Computed values

We ran PET-OMATPES, in a cluster expansion on structures that the potential relaxed and DFT didn't on RhMo$_5$V$_6$ (Immm) (pair: Mo V) (remark: or higher) and found that its temperature of full disorder by a learned potential's cluster expansion is 4000 K.